Crystal & Space group & Theory & Remark & Result \\
\hline
F$_{6}$MgPbRb$_{2}$ & Fm$\bar{3}$m, No. 225 & r2SCAN meta-GGA & - & calculated lowest direct bandgap including spin-orbit interaction 5.22 eV \\
Pd5Cu2Te & I4/mmm & r2SCAN meta-GGA & metallic, and in good metals electrons carry most of the heat & Pugh's ratio B/G 3.48; longitudinal elastic wave velocity (v$_{l}$) 4.49 km/s; S-wave velocity V$_{S}$ 2.05 km/s; average elastic wave velocity v$_{m}$ 2.31 km/s; Debye temp. 279 K; minimum phonon thermal conductivity 0.79 W/m·K \\
ScHfIn & I4mm & r2SCAN meta-GGA & - & Sc 3d PDOS at E$_{F}$ (states/eV/Sc atom) 0.65; Hf 5d PDOS at E$_{F}$ (states/eV/Hf atom) 0.70; In 5s PDOS at E$_{F}$ (states/eV/In atom) 0.015; In 5p PDOS at E$_{F}$ (states/eV/In atom) 0.41 \\
La4RhAgAu2 & R-3m & r2SCAN meta-GGA & - & La 5d PDOS at E$_{F}$ (states/eV/La atom) 1.09; La 4f PDOS at E$_{F}$ (states/eV/La atom) 0.13; Rh 4d PDOS at E$_{F}$ (states/eV/Rh atom) 0.37; Ag 4d PDOS at E$_{F}$ (states/eV/Ag atom) 0.083; Au 5d PDOS at E$_{F}$ (states/eV/Au atom) 0.089 \\
AgGaSnTe$_{4}$ & I$\bar{4}$, No. 82 & r2SCAN+rVV10 shifted to the HSE06 gap & - & ordinary index n$_{o}$ at 589 nm (E ⊥ c) 4.25; index of refraction along c at a wavelength of 589 nm 4.22 \\
Cu2HgSnTe2S2 & Fmm2 & r2SCAN + spin-orbit coupling & The undoped crystal's own electrons and holes change the coefficient by 10 μV/K or more up to 10²⁰ per cm³ at 300 K, up to 10²⁰ at 600 K and up to 10²¹ at 900 K, and the second set's often at heavier doping and lower temperature too. Those values, of which some even have their sign reversed, hang on the overlap, and on giving electrons and holes the same relaxation time. r2SCAN can close a real gap. HSE06 gives these bands a gap of 0.23 eV & undoped a-axis Seebeck coefficient at 300 K -32 μV/K; undoped a-axis Seebeck coefficient at 600 K -57 μV/K; undoped a-axis Seebeck coefficient at 900 K -66 μV/K; S$_{b}$ (undoped, 300 K) 35 μV/K; S$_{b}$ (undoped, 600 K) 41 μV/K; S$_{b}$ (undoped, 900 K) 38 μV/K \\
Ba$_{3}$Bi$_{2}$O$_{9}$Y & P$\bar{3}$m1, No. 164 & r2SCAN meta-GGA & - & mean net atomic charge of Ba from Bader analysis 1.60 e; mean net atomic charge of Y from Bader analysis 2.21 e; mean net atomic charge of Bi from Bader analysis 2.40 e; mean net atomic charge of O from Bader analysis -1.31 e \\
MoNbPtRh & Pmmm, No. 47 & r2SCAN meta-GGA & - & principal EFG component V$_{zz}$ at the Rh site -1.20 ×10²¹ V/m² \\